Calculated properties

r2SCAN, harmonic, at constant volume run on Ge₂Pd (#58) finished: molar heat capacity at constant volume at 298 K (harmonic, r²SCAN) = 71.4 J/(mol K)
r2SCAN, harmonic, at constant volume run on Li2Al2W3TeO16 (P2) finished: molar heat capacity at constant volume at 298 K (harmonic, r²SCAN) = 418 J/(mol K)
r2SCAN, harmonic, at constant volume run on LiBe4H5(BH4)4 (P-4) finished: molar heat capacity at constant volume at 298 K (harmonic, r²SCAN) = 285 J/(mol K)
r2SCAN, harmonic, at constant volume run on La₂O₃₂Sr₂₉ (#65) finished: molar heat capacity at constant volume at 298 K (harmonic, r²SCAN) = 1405 J/(mol K)
r2SCAN, harmonic, at constant volume run on Ni₄SiZn₃ (#123) finished: molar heat capacity at constant volume at 298 K (harmonic, r²SCAN) = 184.0 J/(mol K)
r2SCAN+rVV10, harmonic, at constant volume run on YPd3Al2 (P63/mmc) finished: molar heat capacity at constant volume at 298 K (harmonic, r²SCAN) = 139.8 J/(mol K)
r2SCAN, harmonic, at constant volume run on BiCLu₂ (#194) finished: molar heat capacity at constant volume at 298 K (harmonic, r²SCAN) = 90.0 J/(mol K)
r2SCAN, harmonic, at constant volume run on GaNO₂Zn₂ (#186) finished: molar heat capacity at constant volume at 298 K (harmonic, r²SCAN) = 114.6 J/(mol K)
r2SCAN+rVV10, harmonic, at constant volume run on CaSeO4 (I41/a) finished: molar heat capacity at constant volume at 298 K (harmonic, r²SCAN) = 108.6 J/(mol K)
r2SCAN, harmonic, at constant volume run on Ti3Pd4 (I4/mmm) finished: molar heat capacity at constant volume at 298 K (harmonic, r²SCAN) = 165.2 J/(mol K)
r2SCAN, harmonic, at constant volume run on tetragonal tungsten monoboride (WB) finished: molar heat capacity at constant volume at 298 K (harmonic, r²SCAN) = 37.2 J/(mol K); vs experiment: heat capacity 33.52 J/(mol K) (298.16 K)
r2SCAN, harmonic, at constant volume run on Ta₂Zr (#139) finished: molar heat capacity at constant volume at 298 K (harmonic, r²SCAN) = 72.9 J/(mol K)
r2SCAN, harmonic, at constant volume run on SiTi₂ (#140) finished: molar heat capacity at constant volume at 298 K (harmonic, r²SCAN) = 64.5 J/(mol K)
r2SCAN+rVV10, harmonic, at constant volume run on Sb2Te2S (R-3m), element: Sb finished: molar heat capacity at constant volume at 298 K (harmonic, r²SCAN) = 121.5 J/(mol K)
r2SCAN+rVV10, harmonic, at constant volume run on AgGaMg₂Te₄ (#121) finished: molar heat capacity at constant volume at 298 K (harmonic, r²SCAN) = 189.6 J/(mol K)
r2SCAN, harmonic, at constant volume run on Co₃Mn₁₀N₁₃ (#160) finished: molar heat capacity at constant volume at 298 K (harmonic, r²SCAN) = 517 J/(mol K)
r2SCAN+rVV10, harmonic, at constant volume run on Sr2Cu2ZrSe5 (C2/m) finished: molar heat capacity at constant volume at 298 K (harmonic, r²SCAN) = 240 J/(mol K)
r2SCAN+rVV10, harmonic, at constant volume run on BaCu2Al3 (Cmcm) finished: molar heat capacity at constant volume at 298 K (harmonic, r²SCAN) = 137.4 J/(mol K)
r2SCAN, harmonic, at constant volume run on magnesium nitride chloride (Mg2NCl) (#166) finished: molar heat capacity at constant volume at 298 K (harmonic, r²SCAN) = 81.6 J/(mol K)
r2SCAN, harmonic, at constant volume run on Sr4AuZn3 (P4/mmm) finished: molar heat capacity at constant volume at 298 K (harmonic, r²SCAN) = 196.8 J/(mol K)
r2SCAN, harmonic, at constant volume run on iron monosilicide (FeSi) (#221) finished: molar heat capacity at constant volume at 298 K (harmonic, r²SCAN) = 41.0 J/(mol K); vs experiment: FeSi (P213): heat capacity 47.8 J/(mol K) (298.16 K)
r2SCAN, harmonic, at constant volume run on Ca₃Cl₃Sb (#221) finished: molar heat capacity at constant volume at 298 K (harmonic, r²SCAN) = 168.0 J/(mol K)
r2SCAN, harmonic, at constant volume run on AuKO (#139) finished: molar heat capacity at constant volume at 298 K (harmonic, r²SCAN) = 66.0 J/(mol K)
r2SCAN, harmonic, at constant volume run on Al₄Ga₂O₉ (#165) finished: molar heat capacity at constant volume at 298 K (harmonic, r²SCAN) = 249 J/(mol K)